GeIn2O7Si (P21, No. 4) by DFT-HSE06 → mean distance from Si to its 4 nearest neighbours 1.630 Å, mean distance from Ge to its 4 nearest neighbours 1.735 Å